Simulation summary

Formula  Space group  System  Theory  Remark  Result
Cu₃AsSeS₃  #8  -  r2SCAN + SOC  The undoped crystal's own electrons and holes change the coefficient by 10 μV/K or more up to 10²⁰ per cm³ at 300 K, up to 10²¹ at 600 K and up to 10²¹ at 900 K, and the second set's often at heavier doping and lower temperature too. Those values hang on the overlap, and on giving electrons and holes the same relaxation time. r2SCAN can close a real gap. HSE06 gives these bands a gap of 0.39 eV  intrinsic S(300 K) along the σ_max axis 26 uV/K; intrinsic S(600 K) along the σ_max axis 44 uV/K; intrinsic S(900 K) along the σ_max axis 43 uV/K; intrinsic S at room temperature along the principal axis with the second-largest σ 41 uV/K; intrinsic S at T = 600 K along the principal axis with the second-largest σ 20 uV/K; intrinsic S at T = 900 K along the principal axis with the second-largest σ 16 uV/K
Ba₈SrIn₂  #44  -  r²SCAN  -  computed bandgap energy 0.00 eV
fischesserite (Ag₃AuSe₂)  -  silver interstitial (Agᵢ), at the chemical potential limit most favorable to the defect  r2SCAN with HSE06 band edges  -  midgap formation energy 0.36 eV
CaRuC  #129  at 6 GPa  PBEsol  -  DOS within ~0.2 eV of EF 0.523 states/eV per atom